1. glassy As22Ge24S29Se25: r2SCAN with HSE06's shift (remark: a learned potential made the glass; this method failed a lab check: Tauc gap, between like materials) theoretical Tauc gap 1.664 eV